triclinic Cu1 P2 S6 V1 (space group #1) was studied in r²SCAN+rVV10, where its volume of the unit cell equals 199.2 Å³ and its number of atoms in the cell equals 10. monoclinic Ge1 Si5 Ta3 (space group #5) was studied in PET-MAD-S 1.6 (machine-learned potential), where its unit cell volume equals 261.3 Å³ and its number of atoms in the cell equals 18. Within r2SCAN, trigonal Mg2 O3 Sr1 (space group #164) is found to have a unit cell volume (Z = 1) of 69.90 Å³. tetragonal Cd1 F1 Sb1 Sr1 (space group #129) was studied in RPBE, where its unit cell volume equals 203.9 Å³ and its number of atoms in the cell equals 8.